## hexagonal Hf2Ta3Ru [P63/mmc]
r2SCAN meta-GGA results
worst-axis ρ_0λ: 46.1 ×10⁻¹⁶ Ω m²

## tetragonal Y5Cu2Zn [I4/mcm]
r2SCAN meta-GGA results
enthalpy of formation: -0.17 eV per atom